Simulation summary

crystal & functional & remark & index of refraction at 633 nm \\
\hline
amorphous Si₇₅N₂₅ (mass density 2.651 g cm⁻³) & r2SCAN with HSE06's shift & a learned potential made the glass; this method failed a lab check: refractive index & 3.815 \\